Calculated properties

[r2SCAN meta-GGA] AlRaSiH (P3m1): median of the optical transition energies = 3.087 eV
[r2SCAN meta-GGA] Al₈GaInAs₄Sb₆ (Pm): median of the optical transition energies = 4.113 eV
[G0W0+BSE] aluminum monoselenide (Pnnm): median of the optical transition energies = 5.213 eV
[r2SCAN meta-GGA] Ga₂ZnS₂TeSe (P1): median of the optical transition energies = 5.540 eV
[r2SCAN meta-GGA] CdBaO₂ (P4/nmm): median of the optical transition energies = 7.237 eV
[G0W0+BSE] 8H-silicon carbide (P6₃mc), [11-20]–[1-100] shear strain: +3.6%: median of the optical transition energies = 7.421 eV
[DFT-LDA] LiAg2Cl3 (Fmmm): median of the optical transition energies = 7.149 eV
[r2SCAN meta-GGA] Cd₃BeSe₂Te₂ (Pmm2), in the unit cell of BeHg₃Se₂Te₂: median of the optical transition energies = 5.054 eV
[mTASK] α-gallia (R-3c), [11-20]–[1-100] shear strain: +6.75%: median of the optical transition energies = 12.48 eV
[r2SCAN meta-GGA] Al₂SbP (I-42d), pressure: 0.5 GPa: median of the optical transition energies = 4.506 eV
[AK13] WInN₃ (Pmc2₁), +3% equibiaxial strain in (001), other strain components zero: median of the optical transition energies = 4.068 eV
[r2SCAN-L] P₄Se₂S₃ (C2/c): median of the optical transition energies = 4.096 eV
[rev-vdW-DF2] Cu2MoSe4 (I-42m), +2.4% shear strain between [100] and [001]: median of the optical transition energies = 3.024 eV, energy relative to the unstrained structure = 0.473 meV per atom, shearing stress = 0.286 GPa
[HSE06+BSE] AuLiO₂ (C2/m): median of the optical transition energies = 6.719 eV
[r2SCAN meta-GGA] K6OSeS (P3m1), 1 + 1 superlattice: median of the optical transition energies = 6.316 eV
[revTPSS] GaIn₆ScN₈ (P3m1): median of the optical transition energies = 4.116 eV